Computed values

Task: estimate the MACE-MPA-0 (machine-learned potential) result for CaAlCl5 (space group C2/c).
Answer: E_f -1.93 eV per atom

Q: What does DFT-r2SCAN give for hexagonal ordered Mo2In0.5Al0.5C (space group No. 187)?
A: The Mo-4d N(EF) per eV per Mo atom is 0.85, the In-5s N(EF) per eV per In atom is 0.14, the In-5p N(EF) per eV per In atom is 0.16, the Al-3p N(EF) per eV per Al atom is 0.14 and the C-2p N(EF) per eV per C atom is 0.12.

Task: estimate the DFT-r2SCAN result for the cubic niobium carbide (100) surface.
Answer: adsorption energy of intact H2O (r²SCAN) -0.58 eV

Task: estimate the SCAN result for LaRu4Sb12 (space group Im-3).
Answer: volume per atom 23.5 Å³/atom

Task: estimate the r²SCAN+rVV10 with HSE06 band edges result for a film of TiO2 (110) (P42/mnm) on hexagonal GdInO3 (10-10) (remark: 4f levels left out).
Answer: hole barrier from the film into the substrate -0.12 eV and electron barrier from the substrate into the film -0.28 eV

Q: What does HSE06 with spin–orbit coupling give for orthorhombic CaCuSeTe2Y (space group No. 63)?
A: The Seebeck coefficient along a at zero doping and T = 600 K is -190 uV/K, the Seebeck coefficient along a at zero doping and T = 900 K is -157 uV/K, the Seebeck tensor component Sbb at 600 K without doping is 80 uV/K, the Seebeck tensor component Sbb at 900 K without doping is 70 uV/K, the Seebeck coefficient along c at zero doping and T = 600 K is 332 uV/K and the Seebeck coefficient along c at zero doping and T = 900 K is 136 uV/K.

Q: What does DFT-r2SCAN give for trigonal Cu8YZn3 (space group No. 156)?
A: The mean Bader atomic volume of yttrium is 14.2 Å3, the mean Bader atomic volume of copper is 13.4 Å3 and the mean Bader atomic volume of zinc is 14.3 Å3.

Task: estimate the r²SCAN with spin–orbit coupling result for Ca3BiSb (space group Pmmn) (remark: The undoped crystal's own electrons and holes change the coefficient by 10 μV/K or more up to 10¹⁸ per cm³ at 600 K and up to 10¹⁹ at 900 K, and the second set's often at heavier doping and lower temperature too. Those values hang on the gap, and on giving electrons and holes the same relaxation time. r2SCAN usually makes a gap too narrow).
Answer: undoped Seebeck coefficient α at 600 K (scattering rate ∝ DOS) 513 uV/K and undoped Seebeck coefficient α at 900 K (scattering rate ∝ DOS) 310 uV/K

Q: What does r²SCAN+U+rVV10 give for Na5CrBr8 (space group Cmmm)?
A: The asymptotic Curie temperature is 1.3 K.

Task: estimate the DFT-r2SCAN result for the orthorhombic CrN3Zr2 (010) surface (space group No. 71) (4.5 Å thick).
Answer: total magnetic moment per atom 0.58 μB/atom

Task: estimate the r²SCAN+rVV10 result for orthorhombic Au3Bi2Sb (space group No. 63).
Answer: DOS(EF) 0.43 per eV per atom

Task: estimate the DFT-HSE06 result for n = 3 Ruddlesden-Popper Ca4O10Ti3.
Answer: calculated direct band gap 4.04 eV and calculated Eg (with SOC) 4.03 eV